{"formula": "orthorhombic ZnSiN2(100)/trigonal HfS2(0001) stack", "xc": "r²SCAN+rVV10", "work of separation (WoS) [J/m^2]": 0.45, "shortest interfacial contact distance [angstrom]": 1.84, "dipole-induced potential shift at the interface [eV]": -0.06}
{"formula": "tetragonal Sc2Ir5InB2", "sg": "#127", "xc": "r²SCAN", "density of states at the Fermi level [per eV per atom]": 0.14}
{"formula": "cubic Er3Cu3Sb4", "sg": "#220", "case": "(110) surface plane", "xc": "r²SCAN+rVV10", "remark": "4f levels left out", "surface ionisation energy [eV]": 3.5}
{"formula": "monoclinic TlSbF4", "sg": "#14", "xc": "r²SCAN", "electron mass 4° off the ab-plane normal [m0]": 0.65, "me* at 4° from a [m0]": 1.1, "electron effective mass me* along the b direction [m0]": 4.8}
{"formula": "monoclinic K2WO2F4", "sg": "#12", "xc": "optB88-vdW", "calculated band-gap energy [eV]": 2.3}
{"formula": "hexagonal Nb12CrGa5C6", "sg": "#189", "case": "double counting: fixed, bands: r2scan, kelvin: 600", "xc": "r²SCAN+DMFT at 600 K with a fixed double counting", "magnetic-ion character at the poorer band edge in DMFT, set to 0 if gapless or if a wide band determines the gap [%]": 0.00}
{"formula": "monoclinic Mn3Pa2O8", "sg": "#12", "xc": "HSE06", "calculated lowest direct bandgap [eV]": 2.71, "calculated band gap including spin-orbit coupling [eV]": 2.55}
{"formula": "rhombohedral Na2AgBiBr6", "sg": "#146", "xc": "r²SCAN+rVV10", "⟨V_Bader⟩(Na) [Å³]": 9.6, "⟨V_Bader⟩(Ag) [Å³]": 20.3, "⟨V_Bader⟩(Bi) [Å³]": 22.2, "⟨V_Bader⟩(Br) [Å³]": 38.9}
{"formula": "orthorhombic BaAg2SbTe4", "sg": "#23", "xc": "r²SCAN+rVV10", "EFG Vzz (Sb) [×10²¹ V/m²]": 1.34, "quadrupole asymmetry parameter for antimony": 0.23, "Sb quadrupolar coupling constant CQ (absolute value) [MHz]": 17.5, "highest zero-field quadrupole resonance frequency of the Sb nuclei [MHz]": 5.21, "EFG Vzz (Te) [×10²¹ V/m²]": 42.5, "quadrupole asymmetry parameter for tellurium": 0.88}
{"formula": "orthorhombic Sn2Pb2CGe3", "sg": "#25", "xc": "r²SCAN", "formation energy from the elements [eV atom⁻¹]": 0.5}
{"formula": "TlV5Se8", "sg": "Cm", "xc": "r²SCAN", "hole effective mass at 3° from the normal to the ab plane [m0]": 1.9, "effective hole mass parallel to b [m0]": 5.2, "effective hole mass along a direction 3° from the a axis [m0]": 5.2}
{"formula": "hexagonal La2RuAl", "sg": "#185", "xc": "r²SCAN", "cell volume per atom [Å³/atom]": 24}
{"formula": "monoclinic Cs3La2YSe6", "sg": "#12", "xc": "HSE06", "calculated lowest direct bandgap [eV]": 3.08, "calculated band gap including spin-orbit coupling [eV]": 2.67, "calculated smallest direct gap including spin–orbit coupling (SOC) [eV]": 3.04}
{"formula": "tetragonal RuPtAl2", "sg": "#123", "xc": "WC", "DOS near EF (about ±0.2 eV) [states/eV per atom]": 0.180, "mean Fermi velocity ⟨vF⟩ [10⁵ m/s]": 7.197}
{"formula": "NaTmS2", "sg": "R-3m", "case": "(0001) surface, ending in half a plane of Na over S", "xc": "r²SCAN", "azimuthally averaged tensile surface stress [N/m]": -0.5}
{"formula": "rhombohedral BaLa2Pt9", "sg": "#166", "xc": "r²SCAN", "R at λ = 450 nm [%]": 53, "R at λ = 550 nm [%]": 57, "R at λ = 633 nm [%]": 59, "R at λ = 650 nm [%]": 59}
{"formula": "triclinic Cu2ZnSnSeS3", "sg": "#1", "case": "Al on the Sn site (Al_Sn)", "xc": "r²SCAN with HSE06 band edges", "(−1/0) level relative to the valence band maximum [eV]": 0.06, "(−1/0) level's depth below the conduction band minimum [eV]": 1.10}
{"formula": "orthorhombic CsCdNpSe3", "sg": "#63", "xc": "r²SCAN+rVV10", "formation energy relative to the convex hull [meV/atom]": 0.0, "cohesive energy per atom [eV atom⁻¹]": 3.98, "D_calc [g/cm3]": 6.16, "formation energy with SOC [eV atom⁻¹]": -1.423}
{"formula": "rhombohedral Sc4NiPd2Zn", "sg": "#166", "xc": "r²SCAN", "Pd quadrupolar coupling constant CQ (absolute value) [MHz]": 3.02, "highest zero-field quadrupole resonance frequency of the Pd nuclei [MHz]": 0.906, "EFG Vzz (Zn) [×10²¹ V/m²]": -0.92, "quadrupole asymmetry parameter for zinc": 0.00, "Zn quadrupolar coupling constant CQ (absolute value) [MHz]": 2.72, "highest zero-field quadrupole resonance frequency of the Zn nuclei [MHz]": 0.816}
{"formula": "cubic elemental rhodium", "sg": "#225", "xc": "PBEsol+DMFT", "maximum dynamically screened moment of a d shell in the paramagnetic state [μ_B]": 0.121, "largest unscreened (instantaneous) d-shell local moment [μ_B]": 1.322, "m*/m_band": 1.221}
{"formula": "V2WRu9", "sg": "R3m", "xc": "r²SCAN", "intraband plasma frequency [eV]": 4.17, "r.m.s. Fermi speed [×10⁵ m/s]": 2.91, "ρ·λ [×10⁻¹⁶ Ω m²]": 9.48, "smallest principal plasma frequency [eV]": 4.08, "maximum Drude plasma frequency [eV]": 4.21, "product of bulk resistivity and mean free path (ρ0λ) along the optimal axis [×10⁻¹⁶ Ω m²]": 9.33}
{"formula": "cubic NbIrSi", "sg": "#216", "xc": "HSE06", "D_calc [g/cm3]": 10.17, "mean distance to the closest neighbouring atom [angstrom]": 2.552, "a [angstrom]": 5.893, "average bond length from Ir to its 8 closest atoms [angstrom]": 2.552}
{"formula": "La0.5Y0.5Al0.25Sc0.75O3/LaSc0.75Y0.25O3 heterojunction, coherently strained to (001)-oriented PbSn0.5Ti0.5O3", "xc": "a dielectric-dependent hybrid with spin–orbit coupling", "VBM of La0.5Y0.5Al0.25Sc0.75O3 relative to LaSc0.75Y0.25O3 [eV]": -0.007, "calculated band gap Eg of La0.5Y0.5Al0.25Sc0.75O3 [eV]": 6.349, "calculated band gap Eg of LaSc0.75Y0.25O3 [eV]": 6.350}
{"formula": "orthorhombic MgP6N12H4", "sg": "#64", "xc": "r²SCAN", "r.m.s. amplitude of vibration of magnesium parallel to the a axis at 298 K [angstrom]": 0.081, "√⟨u_b²⟩ of Mg at 298 K [angstrom]": 0.078, "root mean square atomic displacement (Mg, ∥ c, 298 K) [angstrom]": 0.085, "r.m.s. amplitude of vibration of phosphorus parallel to the a axis at 298 K [angstrom]": 0.059, "√⟨u_b²⟩ of P at 298 K [angstrom]": 0.052, "root mean square atomic displacement (P, ∥ c, 298 K) [angstrom]": 0.059}
{"formula": "rhombohedral Y4BS3", "sg": "#166", "xc": "r²SCAN+rVV10", "remark": "the magnetic order is undecided", "largest local moment [μ_B]": 0.36, "spontaneous magnetization [T]": 0.04, "unsigned degree of spin polarisation at EF [%]": 34, "energy gain of the FM state over the most stable alternative spin configuration [meV per magnetic atom]": 0.0}
{"formula": "hexagonal Y3RhAgPdGa3", "sg": "#174", "case": "+1.5% uniaxial strain along [11-20]", "xc": "r²SCAN", "cell volume per atom [Å³/atom]": 20}
{"formula": "tetragonal BaBe2As2", "sg": "#139", "xc": "r²SCAN", "formation energy relative to the convex hull [meV/atom]": 0.0, "cohesive energy per atom [eV atom⁻¹]": 3.85, "D_calc [g/cm3]": 5.12}
{"formula": "Mg5In2", "sg": "Cmcm", "xc": "r²SCAN", "In 5s PDOS at EF (states/eV/In atom)": 0.10, "In 5p PDOS at EF (states/eV/In atom)": 0.39}
{"formula": "orthorhombic Ga8Al7PbAs16", "sg": "#42", "xc": "r²SCAN", "formation energy from the elements [eV atom⁻¹]": -0.5}
{"formula": "Ba5Sb2OSe", "sg": "P4/mmm", "case": "holes", "xc": "r²SCAN with spin–orbit coupling", "remark": "The undoped crystal's own electrons and holes change the coefficient by 10 μV/K or more up to 10¹⁸ per cm³ at 900 K, and the second set's often at heavier doping and lower temperature too. Those values hang on the gap, and on giving electrons and holes the same relaxation time. r2SCAN usually makes a gap too narrow", "max. power factor/τ (Seebeck magnitude ≥ 100 μV/K, T = 900 K) [×10¹⁰ W/(m K² s)]": 13}
{"formula": "Y6CP2Te3", "sg": "C2/m", "xc": "r²SCAN", "intraband plasma frequency [eV]": 3.23, "r.m.s. Fermi speed [×10⁵ m/s]": 5.47, "ρ·λ [×10⁻¹⁶ Ω m²]": 26.7, "smallest principal plasma frequency [eV]": 2.09, "maximum Drude plasma frequency [eV]": 3.71, "product of bulk resistivity and mean free path (ρ0λ) along the optimal axis [×10⁻¹⁶ Ω m²]": 20.7}
{"formula": "rhombohedral InUCl6", "sg": "#148", "xc": "r²SCAN+U", "number of electrons in occupied 5s states per In atom": 1.9, "centre of gravity of the occupied In 5s states with respect to the top of the valence band [eV]": -1.63, "number of electrons in occupied 5p states per In atom": 0.7, "number of electrons in occupied 6d states per U atom": 2.4, "number of electrons in occupied 5f states per U atom": 2.6, "centre of gravity of the occupied U 5f states with respect to the top of the valence band [eV]": -1.58}